r²SCAN with HSE06 band edges run on monoclinic CaTiSiO5 (space group No. 15), F_O defect, Wyckoff position 4e (0, 0.07, 0.25), at the chemical potential limit most favorable to the defect (remark: further charges may be stable; Its formation energy is below zero at every Fermi level, so either the crystal takes up this defect in bulk, or a competing phase that would limit it isn't listed) finished: formation energy E_f of the defect with charge +1 for a Fermi level at the top of the valence band = -4.10 eV, formation energy E_f of the defect with charge 0 for a Fermi level at the top of the valence band = -0.22 eV
r²SCAN+U run on KNiCl3 (space group P63cm) finished: Pugh ratio (K/G) = 2.31, longitudinal acoustic velocity = 3.44 km/s, shear-wave speed c_s = 1.80 km/s, Debye sound velocity v_D = 2.02 km/s, Debye temperature T_D = 208 K, amorphous limit of the lattice thermal conductivity = 0.47 W/m-K
r2SCAN run on PdF3 (space group R-3c) finished: computed band gap of the insulating spin channel = 1.47 eV
r²SCAN+U run on double perovskite Ba2MnWO6(111) surface (space group No. 225), terminated by a half-occupied layer of Mn over BaO3 finished: surface relaxation Δz of the outer Mn atoms (relative to the slab center, outward positive) = -0.44 Å
PBEsol run on NaCl-type LuBi finished: density of states within about 0.4 eV of the Fermi energy = 0.170 states/eV per atom
r2SCAN run on triclinic NaMg2V3O10 (space group No. 2) finished: C11 = 142 GPa, C12 = 47.3 GPa, C13 = 49.3 GPa, C22 = 160 GPa, C23 = 41.8 GPa, C33 = 134 GPa
r²SCAN+rVV10 with HSE06 band edges run on cubic KMgF3(100) on cubic SrMnO3(100) finished: valence band offset of KMgF3 with respect to SrMnO3 = -3.13 eV, conduction band offset of KMgF3 with respect to SrMnO3 = 4.72 eV
PET-OMat-S (machine-learned potential) run on GeSi3 (space group P2/m), -1% biaxial strain in the (010) plane finished: softest optical mode frequency at q = 0 (negative if unstable) = 75.32 cm-1
r2SCAN run on rhombohedral Y3Ni7Cu2 (space group No. 166) finished: cell volume per atom = 14 Å³/atom
revTPSS run on AgSb2BiSe6, nanosheet finished: directional harmonic mean hole mass ⟨1/m_h*⟩⁻¹ = 0.265 mₑ
r2SCAN run on tetragonal YPdPtSi2 (space group No. 129) finished: reflectance (λ = 450 nm) = 36 %, reflectance (λ = 550 nm) = 43 %, reflectance (λ = 633 nm) = 50 %, reflectance (λ = 650 nm) = 52 %
HISS run on trigonal Hf2VS3Se3 (space group No. 156), lattice parameters set to Hf2SnS3Se3 values finished: maximum spin magnetic moment on a single atom = 1.337 μB
r²SCAN+rVV10 run on C5H5N5O5 (space group C2/c) finished: formation energy relative to the convex hull = 517 meV per atom, atomisation energy per atom = 4.62 eV per atom, density = 2.01 g/cm^3
r²SCAN+rVV10 run on monoclinic ordered SrZr0.5Ti0.5O3 (space group No. 12), V_O^{×} defect (4-fold site), 30 atoms per supercell, pure elements as reference (remark: doubtful: it includes the strain energy of another functional's geometry) finished: E_form = 6.7 eV
r2SCAN run on rhombohedral Sc6ReO12 (space group No. 148) finished: Sc 3d electron count per atom (filled states) = 1.2, occupied Sc 3d band centre relative to the VBM = -4.42 eV, Re 5d electron count per atom (filled states) = 4.0, occupied Re 5d band centre relative to the VBM = -6.05 eV, O 2p electron count per atom (filled states) = 4.9, occupied O 2p band centre relative to the VBM = -4.06 eV
r²SCAN+rVV10 with HSE06 band edges run on BPS4 (space group I222), F on S's site finished: trap level E_t − E_v (0/+) = 1.02 eV, trap depth E_c − E_t (0/+) = 2.07 eV, trap level E_t − E_v (−/0) = 1.66 eV, trap depth E_c − E_t (−/0) = 1.43 eV
r²SCAN+rVV10 run on triclinic PdSeBr2 (space group No. 2) finished: formation energy relative to the convex hull = 8 meV per atom, atomisation energy per atom = 2.87 eV per atom, density = 5.64 g/cm^3
SCAN run on orthorhombic MgCaO2 (space group No. 59) (remark: doubtful: it includes the strain energy of another functional's geometry) finished: formation energy per atom = -3.1 eV per atom
HSE06 run on InGa7As8 (space group F-43m) finished: computed band gap including spin-orbit coupling = 0.93 eV
r2SCAN run on monoclinic Bi2Zr6O15 (space group No. 7) finished: computed energy band gap = 2.6 eV
r2SCAN run on LN-type ZnSnO3 finished: softest optical mode frequency at q = 0 (negative if unstable) = 109.9 cm-1, relative permittivity ε_r (electronic contribution, averaged over directions) = 4.324, direction-averaged n(0) = 2.079
r2SCAN run on orthorhombic YPt4 (space group No. 74) finished: cell volume per atom = 17 Å³/atom
r2SCAN run on Pb3Ho2Sn3S12 (space group Pmc21) finished: C44 = 30.4 GPa, C55 = 32.2 GPa, C66 = 38.7 GPa
HSE06 run on trigonal Ba3GeSn2O9 (space group No. 164) (remark: without LO-TO splitting) finished: ω_max(Γ) = 768 cm-1